DFT results

monoclinic RuBiAs [P2₁/c] by DFT-r2SCAN → distance to the convex hull 88 meV/atom, energy of cohesion 3.95 eV/atom, electronic density of states at the Fermi level N(EF) 0.49 per eV per atom, γ_band 3.48 mJ/(mol K²), crystal density 10.04 g/cm^3, spin-orbit-corrected formation energy per atom -0.121 eV/atom
Mg3Ge2 [P43212] by DFT-r2SCAN → distance to the convex hull 184 meV/atom, energy of cohesion 2.71 eV/atom, electronic density of states at the Fermi level N(EF) 0.25 per eV per atom, γ_band 3.00 mJ/(mol K²), crystal density 3.69 g/cm^3
tetragonal Sr₂PdPt₃Bi₄ [P-4m2] by r2SCAN+rVV10 → distance to the convex hull 29 meV/atom, energy of cohesion 4.30 eV/atom, electronic density of states at the Fermi level N(EF) 0.49 per eV per atom, γ_band 11.6 mJ/(mol K²), crystal density 11.2 g/cm^3, spin-orbit-corrected formation energy per atom -0.532 eV/atom
Ag2InGaTe4 [I-42m] by r2SCAN+rVV10 → heat capacity at 50 K and constant volume 100.8 J/(mol K), heat capacity at 100 K and constant volume 158.4 J/(mol K), heat capacity at 200 K and constant volume 187.2 J/(mol K), heat capacity at 298 K and constant volume 193.6 J/(mol K), heat capacity at 600 K and constant volume 198.4 J/(mol K), heat capacity at 1000 K and constant volume 199.2 J/(mol K)
hexagonal Hf₃Zr₃MnBi₂ [P-62m] by DFT-r2SCAN → distance to the convex hull 88 meV/atom, energy of cohesion 5.11 eV/atom, electronic density of states at the Fermi level N(EF) 0.47 per eV per atom, γ_band 9.90 mJ/(mol K²), crystal density 10.66 g/cm^3, spin-orbit-corrected formation energy per atom -0.207 eV/atom
tetragonal Mg₁₄CoFeO₁₆ [P4/mmm] by r2SCAN+U → vibrational entropy S_vib at T = 50 K 6 J/(mol K), vibrational entropy S_vib at T = 100 K 51 J/(mol K), vibrational entropy S_vib at T = 200 K 253 J/(mol K), vibrational entropy S_vib at T = 298 K 461 J/(mol K), vibrational entropy S_vib at T = 600 K 938 J/(mol K), vibrational entropy S_vib at T = 1000 K 1325 J/(mol K)
YAl3S6 [C2/c] by PET-MAD, harmonic, at constant volume, on a structure that the potential relaxed and DFT didn't → harmonic phonon heat capacity at 298 K calculated with a machine-learned potential 215 J/(mol K)
orthorhombic Y₃NiSn₃ [Imm2], element: Sn by r2SCAN+rVV10, harmonic, at constant volume → harmonic phonon specific heat Cph at 298 K using the r2SCAN functional 168.7 J/(mol K)
bcc copper (Cu) by DFT-r2SCAN → distance to the convex hull 35 meV/atom, energy of cohesion 3.86 eV/atom, electronic density of states at the Fermi level N(EF) 0.30 per eV per atom, γ_band 0.70 mJ/(mol K²), crystal density 9.19 g/cm^3; vs experiment: Cu (Fm-3m): Sommerfeld coefficient = 0.7 mJ/(mol K²) (low temperature); Cu (fcc, Fm-3m): cohesive energy = 338 kJ/mol, density = 8.9 g/cm³ (298 K)
tetragonal Fe₂BeSi [I4/mmm] by DFT-r2SCAN → distance to the convex hull 72 meV/atom, energy of cohesion 4.62 eV/atom, electronic density of states at the Fermi level N(EF) 0.55 per eV per atom, γ_band 5.16 mJ/(mol K²), crystal density 6.24 g/cm^3
hexagonal Sc₂TiO [P6₃/mmc] by PBEsol+DMFT → electronic specific heat coefficient Cel/T 9.496 mJ/(mol K²)
tetragonal TlAlSe₂ [I4/mcm] by r2SCAN+rVV10 → vibrational entropy S_vib at T = 50 K 41.6 J/(mol K), vibrational entropy S_vib at T = 100 K 81.2 J/(mol K), vibrational entropy S_vib at T = 200 K 135.2 J/(mol K), vibrational entropy S_vib at T = 298 K 171.2 J/(mol K), vibrational entropy S_vib at T = 600 K 238.4 J/(mol K), vibrational entropy S_vib at T = 1000 K 288.8 J/(mol K)
triclinic Pt₂Ga₁₃ [P-1] by DFT-r2SCAN → distance to the convex hull 83 meV/atom, energy of cohesion 3.39 eV/atom, electronic density of states at the Fermi level N(EF) 0.30 per eV per atom, γ_band 10.5 mJ/(mol K²), crystal density 7.93 g/cm^3, spin-orbit-corrected formation energy per atom -0.171 eV/atom
orthorhombic Ti₂WAl₃ [Cmmm] by PBEsol+DMFT → electronic specific heat coefficient Cel/T 13.404 mJ/(mol K²)
α-copper(II) orthovanadate (Cu3V2O8) by harmonic phonons in HSE06 (with PBEsol+U's Born charges) → vibrational contribution to the entropy at T = 298 K at the HSE06 level 259 J/(mol K), heat capacity at 298 K in the harmonic approximation (HSE06) 238 J/(mol K), upper-to-lower edge frequency ratio of the lowest phonon band gap (HSE06, 1 if no gap) 1.02, HSE06 highest zone-center phonon frequency without the non-analytical correction 941 cm-1, largest imaginary phonon frequency (HSE06, given as negative, 0 if none) 0 cm-1, HSE06 frequency of the softest zone-centre optic mode (negative when imaginary) 83 cm-1
tetragonal CoRuNiAl [P4/mmm], m/n superlattice, m = 2, n = 2 by PBEsol+DMFT → electronic specific heat coefficient Cel/T 28.388 mJ/(mol K²)